Simulation summary

HfLaBa2O6 (space group C2/m), Nb at the Hf position, site fraction 1/4
functional: DFT-HSE06
substitution energy: -1.6 eV

Cu2GeS3 (copper germanium sulfide) (space group Fdd2), Se at the S position (site 1 of 3), site fraction 1/12
functional: AM05
remark: doubtful: it includes the strain energy of another functional's geometry
substitution energy: 0.2 eV

Zn2Cu7Y3 (space group C2/m), Zr at the Y position (16-fold site), site fraction 1/9
functional: DFT-PBEsol
substitution energy: 0.4 eV

Ti4CrGa3 (space group I4/mmm), Ta substituting for Ti, 1 in 16
functional: DFT-r2SCAN
substitution energy: 0.9 eV

HfSnSe3 (space group P-1), Bi at the Hf position, site fraction 1/6
functional: r2SCAN+rVV10
substitution energy: 3.1 eV

tetradymite Bi2Te2S, Br at the Te position, site fraction 1/14
functional: rVV10
substitution energy: -0.5 eV

SnAuPt6 (space group P4/mmm), Ga at the Au position, site fraction 1/4
functional: MACE-MPA-0 (machine-learned potential)
substitution energy: -2.1 eV

CoCa2C2N2 (space group Ibam), Ga at the Co position, site fraction 1/4
functional: DFT-PBEsol
substitution energy: 2.8 eV

Cu3AsS4 (space group P-43m), Pd at the As position, site fraction 1/4
functional: r2SCAN+rVV10+SOC
substitution energy: 0.1 eV

RhIrY2 (space group Fm-3m), Ag at the Ir position, site fraction 1/8
functional: DFT-HSE06
substitution energy: 1.4 eV

Ga2AgAu5 (space group I4/mcm), Pd at the Ag position, site fraction 1/4
functional: DFT-r2SCAN
substitution energy: -0.3 eV

PdYGe2 (space group C2/m), Au at the Pd position, site fraction 1/8
functional: DFT-PBEsol
substitution energy: 0.9 eV

BeSiSb2 (space group I-42d), Ga at the Si position, site fraction 1/8
functional: PET-OMat-S (machine-learned potential)
substitution energy: -0.3 eV

Sr2GeO4 (strontium orthogermanate) (space group P2_1/c), S at the O position (site 1 of 4), site fraction 1/16
functional: DFT-r2SCAN
substitution energy: 2.7 eV

Ga3Pu (space group P6_3/mmc), Pb at the Ga position, site fraction 1/18
functional: DFT-r2SCAN
remark: not the ground state; doubtful: it includes the strain energy of another functional's geometry
substitution energy: 0.5 eV

Mo5Ti2 (space group R-3m), vanadium at the Mo position (site 2 of 3), site fraction 1/20
functional: DFT-PBEsol
substitution energy: 0.2 eV

L12 trinickel silicide, Zn at the Ni position, site fraction 1/24
functional: DFT-PBEsol
substitution energy: 0.5 eV

Sn4AuPd6Cu (space group P-3m1), Mg at the Au position, site fraction 1/4
functional: BEEF-vdW
remark: doubtful: it includes the strain energy of another functional's geometry
substitution energy: -1.1 eV

ZnY6Te3S2 (space group C2/m), Se at the S position, site fraction 1/6
functional: BEEF-vdW
remark: doubtful: it includes the strain energy of another functional's geometry
substitution energy: 0.5 eV

SiTe (space group R-3m), Ni substituting for Si, 1 in 14
functional: rVV10
substitution energy: 0.0 eV

Zr5Si3 (space group P-31m), Al at the Si position, site fraction 1/18
functional: PET-OMat-S (machine-learned potential)
substitution energy: 1.3 eV

Cd4SSeTe2 (space group Amm2), Br at the Se position, site fraction 1/4
functional: r2SCAN+SOC
remark: doubtful: it includes the strain energy of another functional's geometry
substitution energy: 0.6 eV

2H-NbS2 (space group P63/mmc), Li substituting for Nb, 1 in 8
functional: r2SCAN-L
remark: doubtful: it includes the strain energy of another functional's geometry
substitution energy: 3.0 eV

Zr2TaMoC4 (space group P1), Nb substituting for Ta, 1 in 4
functional: DFT-PBEsol
remark: doubtful: the cells may differ in a second way, such as a distortion that only some of them made, so their differences needn't come from the stated change
substitution energy: 0.2 eV

n = 2 Ruddlesden–Popper Ti2Sr3O7, S at the O position (site 1 of 3), site fraction 1/28
functional: MACE-MPA-0 (machine-learned potential)
substitution energy: 3.8 eV

GaIn7As8 (space group P2), Ge at the As position (site 4 of 4), site fraction 1/16
functional: PET-OMAD-S (machine-learned potential)
substitution energy: 1.0 eV